First-principles data

optB88-vdW run on intermetallic MnCo4Pd (P2/m) (remark: another spin order may be lower) finished: net moment = 10.44 μB/formula unit
r2SCAN run on intermetallic Fe2PdAg (P4/mmm) (remark: the magnetic order is undecided) finished: magnetic moment = 6.13 μB per formula unit
r2SCAN run on aluminum boride (AlB) (R-3m) finished: total magnetic moment = 0.00 μB/formula unit
r2SCAN run on intermetallic MnPt6Ni5 (Immm) (remark: doubtful: two programs disagree under PBEsol; another spin order may be lower) finished: M_tot per f.u. = 10.42 μ_B
r²SCAN+rVV10 run on potassium rhodium arsenide (KRh4As12) (Im-3) finished: magnetic moment = 0.00 μB per formula unit
r2SCAN run on AlMgCaSiP (P3m1) finished: total magnetic moment = 0.00 μB per formula unit
r²SCAN+rVV10 run on Heusler MnIr2Al (Fm-3m) (remark: other calculations of this phase find no net moment) finished: net magnetic moment = 4.06 μB per formula unit
r2SCAN run on barium chromium fluoride (BaCr2F7) (Cc) finished: magnetic moment per formula unit = 0.00 μB
PBE+U run on rubidium cobalt zirconium fluoride (RbCoZrF7) (Cmcm) (remark: another spin order may be lower) finished: magnetic moment = 3.0 μB per formula unit
r²SCAN+rVV10 run on La3K5As2S2 (P-3m1) finished: net magnetic moment = 0.00 μB per formula unit
HSE06 run on manganese gallium oxide (Mn3Ga2O8) (C2/m) finished: magnetic moment per formula unit = 0.00 μB
r2SCAN run on rubidium tantalum nickel arsenide (RbTaNiAs2) (I-4m2) finished: total magnetic moment = 0.00 μB per formula unit
r²SCAN+U+rVV10 run on bismuth nickel titanium oxide (BiNi2TiO6) (P212121) (remark: the magnetic order is undecided) finished: magnetic moment = 2.0 μB per formula unit
r2SCAN run on ZrKCs2OF5 (I4mm) finished: net magnetic moment = 0.00 μB per formula unit
r2SCAN run on intermetallic Mg2CoGa3 (P63/mmc) (remark: the magnetic order is undecided) finished: magnetic moment = 0.39 μB per formula unit
r2SCAN run on cesium hafnium vanadium oxide (CsHf2V3O12) (P213) finished: net moment per formula unit = 0.00 μB